optPBE-vdW predicts that the (100) Mn2Pd3Au6 surface (space group C2/m) (t_film = 8.6 Å) has a WF of 5.00 eV.
DFT-r2SCAN predicts that the (100) Sc5Ir4Si10 surface (space group P4/mbm) (terminated by Si over Ir and ScSi2) has a WF of 4.68 eV.
r2SCAN+rVV10 gives the (110) surface of Fe3Co3Ni (space group I4mm) (3.5 Å film) a WF of 4.56 eV.
DFT-r2SCAN predicts that the (100) Rh3Te4 surface (space group C2/m) (terminated by Rh over Te) has a WF of 4.63 eV.
DFT-r2SCAN gives a (0001) film of Mn2Ga2Si (about 10 Å thick (on the ordered crystal's own axes), with Al for the outermost Ga) (remark: doubtful) a WF of 4.08 eV.
DFT (LDA) predicts that a film, in (010) orientation, of TiSi (titanium monosilicide) (around 8 angstroms thick, outermost titanium swapped out for tantalum) has a WF of 4.21 eV.
DFT-r2SCAN predicts that the (001) surface of Fe3CoB4 (space group Pm) (ending in Co over B) has a WF of 4.39 eV.
DFT-PBEsol predicts that the (110) surface of Ti2NbN4 (space group Cmmm) has a WF of 1.92 eV.
DFT-r2SCAN gives the (01-12) shandite Co3In2S2 surface (terminated by S over 2 Co) a WF of 5.55 eV.
DFT-r2SCAN gives a (110) film of CuAu5Sn4 (about 12 Å thick, with Si for the outermost Sn) a WF of 4.56 eV.
DFT-r2SCAN predicts that Sb(Hf) in a sheet of HfTaS2Se2 (1 out of 6) (remark: doubtful) has a WF of 4.94 eV.
DFT-r2SCAN predicts that the (104) surface of Fe3NiAl4 (space group P4/mmm) (ending in Fe3NiAl4 over Fe3NiAl4) has a WF of 4.71 eV.
DFT-r2SCAN gives the (010) La2GdO3 surface (space group Immm) a WF of 2.85 eV.
DFT-r2SCAN gives the (111) surface of ScNiSi3 (space group Cmmm) (no spin) a WF of 4.24 eV.
DFT-r2SCAN gives the (110) NiRh3Zn4 surface (space group P4/mmm) (non-spin-polarized) a WF of 4.83 eV.
DFT-r2SCAN gives the (100) surface of LaSnF (space group P4/nmm) a WF of 3.05 eV.
DFT-r2SCAN gives the (10-14) Li2SrAl2Sn2 surface (space group R-3m) a WF of 3.17 eV.
DFT-r2SCAN gives the (100) surface of Cr2B (dichromium boride) (space group I4/mcm) (terminated by B over Cr) a WF of 4.88 eV. In the lab, Cr2B (phase not stated) shows a work function of 2.58 eV (298 K).
DFT-r2SCAN predicts that the (11-20) Ti2CAs surface (space group R-3m) (t_film = 6.3 Å) has a WF of 4.20 eV.
r2SCAN+rVV10 gives the (102) FeB-type YPt surface a WF of 3.38 eV.
vdW-DF3-opt2 predicts that the (100) surface of CoNi2Al4 (space group C2/m) (8.8 Å film) (remark: doubtful: the k-mesh, or the interpolation on it, may be too coarse) has a WF of 4.41 eV.
DFT-r2SCAN gives the (001) surface of Sc4Mg3Hf (space group P4/mmm) (ending in Mg over Sc, Mg and Sc) a WF of 3.18 eV.
r2SCAN+rVV10 predicts that the (10-13) surface of KBaCu2Sb2 (space group P-3m1) has a WF of 3.49 eV.
r2SCAN+SOC predicts that the (110) surface of BaSr4Ca8 (space group C2/m) (5.2 Å film) has a WF of 2.60 eV.
DFT-r2SCAN gives the (100) Mn3FeB4 surface (space group Pm) (terminated by MnB over MnB and FeB) a WF of 4.67 eV.
DFT-r2SCAN gives the (112) Ba2InGa3Al4 surface (space group P-4m2) (terminated by GaAl over Ba2InGaAl2) a WF of 3.59 eV.
DFT-r2SCAN predicts that the (0001) Sr2NiPd6 surface (space group R-3m) has a WF of 4.96 eV.
DFT-r2SCAN gives the (001) ZrMoSi surface (space group Pnma) (terminated by Zr over Si) a WF of 4.09 eV.
DFT-r2SCAN gives the (100) Zr4GeSi surface (space group P4/mcc) (terminated by Ge over Zr) a WF of 4.57 eV.
DFT-r2SCAN predicts that a film, in (001) orientation, of Mg5TiIr6 (roughly 13 Å in thickness, a {110} face of the cubic parent, outermost magnesium substituted with cadmium) has a WF of 4.23 eV.
DFT-PBEsol gives the (110) TiVFeCo surface (space group F-43m) (t_film = 6.1 Å) a WF of 4.51 eV.
DFT-r2SCAN gives the (101) ErRh3Si2 surface (space group Imma) (terminated by a half-occupied layer of Rh over 2 Si) a WF of 4.60 eV.